{"formula": "A15 Mo3Pt", "case": "pressure: 20 GPa", "xc": "PBEsol+DMFT", "Sommerfeld coefficient γ [mJ/(mol K²)]": 10.176}